DFT-r2SCAN run on Ta4W3Fe (Pmmm) finished: (ρλ)_max (worst transport axis) = 20.6 ×10⁻¹⁶ Ω m²
DFT-r2SCAN run on Pt3AgAu2 (P-3m1) finished: ħω_p (intraband, unscreened) = 6.82 eV, lowest principal unscreened plasma frequency = 5.36 eV, −Re(ε)/Im(ε) at a wavelength of 633 nm = 0.56, solar absorptance αs (opaque) = 30 %, luminous transmittance T_lum for a 10 nm thin film = 26 %, width of the energy range where the principal components of Re ε differ in sign = 0.00 eV
MS-B86bl run on Ba3Sr3Pb2SbGe3 (C2), biaxially strained by +2% in the (010) plane finished: DOS within ~0.4 eV of EF = 0.530 states/eV per atom
DFT-PBEsol run on Pb2SnSTe2 (P3m1), (11-20) surface plane, 6.6-Å-thick slab finished: CBM depth below vacuum = 4.1 eV
DFT-r2SCAN run on LiPb2PtO6 (P2_1/c) finished: Fermi-level DOS including spin-orbit effects = 0.23 per eV per atom
r2SCAN+rVV10 run on Cs3CeY2Te6 (C2/m) finished: nearest-neighbour bond length d(Y–Te) = 3.11 angstrom, nearest-neighbour bond length d(Ce–Te) = 3.20 angstrom, nearest-neighbour bond length d(Cs–Te) = 3.74 angstrom
r2SCAN+DMFT at 600 K with J = 0.2 eV and a fixed double counting, paramagnetic run on Mg7Mn4AlH24 (P-42m), j: 0.2, double counting: fixed, bands: r2scan, kelvin: 600 finished: Eg (DMFT, paramagnetic) = 0.0 eV, maximum single-axis long-lived local moment of the paramagnetic phase from DMFT = 0.57 Bohr magnetons, maximum DMFT instantaneous local moment √⟨m_z²⟩ = 1.51 Bohr magnetons
r2SCAN+rVV10 run on LaGaTe2 (P21/m) finished: formation energy = -1.3 eV atom⁻¹